When Zr2Al3 (#43) is calculated with DFT-r2SCAN, the theoretical density is 4.70 g/cm3, the decomposition energy (negative if stable) is 8 meV/atom, the cohesion energy is 5.00 eV/atom and the density of states at the Fermi energy is 0.49 per eV per atom. Measurements on Zr2Al3 (Fdd2) find a density of 4.7 g/cm³ (X-ray density). When Na2RuIrO6 (#146) is calculated with r2SCAN+rVV10, the theoretical density is 5.93 g/cm3, the decomposition energy (negative if stable) is 31 meV/atom and the cohesion energy is 4.67 eV/atom. We ran r2SCAN+rVV10 on a sheet of SnO (Pnma) (4 layers) and found that its cleavage energy is 0.35 J/m^2. We ran DFT-PBEsol on B2AsSb (#115) (external pressure of 8 GPa) and found that its theoretical E_g is 0.68 eV. When Ag2CoBr4 (I-42m) is calculated with r2SCAN+U+rVV10, the maximum local magnetic moment is 2.60 Bohr magnetons, the magnetization is 0.00 T and the energy of the lowest non-ferromagnetic order relative to the ferromagnetic state is -1 meV per magnetic atom. When Ti2InN (#194) is calculated with DFT-PBEsol, the a is 3.053 Å, the length of lattice vector c is 13.89 Å, the theoretical density is 6.652 g/cm3 and the average nearest-neighbor distance is 2.297 Å. Experimentally, it has a = 3.07, c = 13.97 Å (hexagonal) and a density of 6.54 g/cm³ (theoretical density from lattice parameters). When CsAu3 (#191) is calculated with DFT-PBE, the V/N is 34.5 Å³/atom. We ran Boltzmann equation in r2SCAN on CaCo2PdO6 (#12) (temperature: 300) and found that its average κ_L at room temperature (BTE, r2SCAN) is 22.62 W/(m·K) and its Wigner coherence term as a fraction of the total lattice thermal conductivity at room temperature (r2SCAN, Boltzmann transport) is 1 %.